Simulation summary

We ran r2SCAN on NbCrFe [Imma] and found that its shortest Cr–Cr bond length is 2.40 Å, its shortest Fe–Fe bond length is 2.43 Å and its nearest-neighbour bond length d(Nb–Fe) is 2.83 Å.
We ran r2SCAN+rVV10 on In<sub>2</sub>MgBa<sub>2</sub>As<sub>4</sub> [C2/m] and found that its nearest-neighbour bond length d(In–As) is 2.58 Å, its nearest-neighbour bond length d(Mg–As) is 2.81 Å and its nearest-neighbour bond length d(Ba–As) is 3.37 Å.